brownmillerite Ca2MnAlO5 by r2SCAN+U => E above hull 3 meV per atom, total DOS at the Fermi energy 0.06 per eV per atom, bare Sommerfeld coefficient 1.26 mJ/(mol K²), crystal density 3.73 g/cm^3
VCuSi (Pnma) by r2SCAN => E above hull 59 meV per atom, cohesive energy 4.73 eV per atom, total DOS at the Fermi energy 0.29 per eV per atom, bare Sommerfeld coefficient 2.01 mJ/(mol K²), crystal density 6.23 g/cm^3
Co2AlGe2 (P-3m1) by r2SCAN => E above hull 81 meV per atom, cohesive energy 4.34 eV per atom, total DOS at the Fermi energy 0.34 per eV per atom, bare Sommerfeld coefficient 4.00 mJ/(mol K²), crystal density 7.28 g/cm^3
Ba3CaAu (Pm-3m) by r2SCAN => E above hull 68 meV per atom, cohesive energy 2.62 eV per atom, total DOS at the Fermi energy 0.71 per eV per atom, bare Sommerfeld coefficient 8.40 mJ/(mol K²), crystal density 4.00 g/cm^3, heat of formation with spin-orbit effects included -0.302 eV per atom
ordered Sr2Ga0.5Al0.5 (P4/mmm) by r2SCAN => E above hull 53 meV per atom, cohesive energy 2.47 eV per atom, total DOS at the Fermi energy 0.48 per eV per atom, bare Sommerfeld coefficient 3.39 mJ/(mol K²), crystal density 3.23 g/cm^3
Sc8Sb3PTe4 (R-3m) by r2SCAN => E above hull 50 meV per atom, cohesive energy 4.58 eV per atom, total DOS at the Fermi energy 0.58 per eV per atom, bare Sommerfeld coefficient 21.8 mJ/(mol K²), crystal density 5.32 g/cm^3, heat of formation with spin-orbit effects included -1.302 eV per atom
AgAu2SiTe4 (I-42m) by r2SCAN+rVV10 => E above hull 76 meV per atom, cohesive energy 3.21 eV per atom, total DOS at the Fermi energy 0.61 per eV per atom, bare Sommerfeld coefficient 11.52 mJ/(mol K²), crystal density 7.35 g/cm^3, heat of formation with spin-orbit effects included -0.002 eV per atom
Ti3SbS8 (R-3m) by r2SCAN+rVV10 => E above hull 51 meV per atom, cohesive energy 4.67 eV per atom, total DOS at the Fermi energy 0.26 per eV per atom, bare Sommerfeld coefficient 7.3 mJ/(mol K²), crystal density 3.43 g/cm^3, heat of formation with spin-orbit effects included -1.153 eV per atom
Li3Cu2Ge2 (R-3m) by r2SCAN => E above hull 7 meV per atom, cohesive energy 3.18 eV per atom, total DOS at the Fermi energy 0.23 per eV per atom, bare Sommerfeld coefficient 3.85 mJ/(mol K²), crystal density 5.16 g/cm^3
ScAuGa5 (P4/mmm) by r2SCAN => E above hull 94 meV per atom, cohesive energy 3.39 eV per atom, total DOS at the Fermi energy 0.34 per eV per atom, bare Sommerfeld coefficient 5.60 mJ/(mol K²), crystal density 7.75 g/cm^3, heat of formation with spin-orbit effects included -0.307 eV per atom
Hf4AlSi (I422) by r2SCAN => E above hull 10 meV per atom, cohesive energy 6.18 eV per atom, total DOS at the Fermi energy 0.62 per eV per atom, bare Sommerfeld coefficient 8.70 mJ/(mol K²), crystal density 11 g/cm^3, heat of formation with spin-orbit effects included -0.560 eV per atom
MgPd3Cu2 (P-3m1) by r2SCAN => E above hull 0.0 meV per atom, cohesive energy 4.01 eV per atom, total DOS at the Fermi energy 0.21 per eV per atom, bare Sommerfeld coefficient 2.94 mJ/(mol K²), crystal density 9.41 g/cm^3